MgMnV2O6 (C2/c) was studied in r2SCAN + spin-orbit coupling, where its orbital moments (spins along b, V) equals -0.014 μB. cubic perovskite VRbF3 was studied in r2SCAN + spin-orbit coupling, where its orbital moments (spins along a, V) equals -0.026 μB.